formula, symmetry, functional, remark, result
ScTiRuO6, P-31c, r2SCAN, -, energy above the hull (EAH) 13 meV/atom; E_coh 6.14 eV per atom; D_calc 4.82 g/cm^3
Ba2OF2, Ibam, r2SCAN, -, formation energy per atom -3.54 eV per atom
Cu3CrTeSe3, No. 160, MACE-MPA-0 (machine-learned potential), -, S-wave velocity of the polycrystalline material 1.685 km/s; Debye temperature from elastic constants 192.9 K
Al4Cu2La, No. 62, r2SCAN, -, La 5d contribution to N(EF) in states per eV per La atom 0.57; La 4f contribution to N(EF) in states per eV per La atom 0.077; Cu 3d contribution to N(EF) in states per eV per Cu atom 0.064; Al 3p contribution to N(EF) in states per eV per Al atom 0.21
Ga4Co2Fe, No. 139, PBEsol, -, unit cell dimension a 5.603 angstrom; D_calc 8.410 g/cm^3; mean nearest-neighbour distance 2.439 angstrom; shortest Ga nearest-neighbour distance 2.439 angstrom; distance from gallium to the furthest atom in its first coordination sphere 2.439 angstrom
Si2O3Br2, No. 199, r2SCAN, -, formation energy per atom -2.22 eV per atom
SnRuY2, No. 123, r2SCAN, -, unscreened Drude plasma frequency ħω_p 4.24 eV; lowest of the three principal unscreened plasma energies 4.17 eV; lowest plasmon energy 12.45 eV; solar absorptance αs (opaque) 43 %; daylight transmittance of a 10 nm film 21 %; width of the hyperbolic frequency range 0.00 eV
AlZr4Si, No. 124, r2SCAN, "metallic, and in good metals electrons carry most of the heat", "K/G 1.60; longitudinal sound velocity 6.09 km/s; transverse acoustic velocity 3.56 km/s; average sound speed v_avg 3.95 km/s; θD 431 K; κL,min 0.99 W m⁻¹ K⁻¹"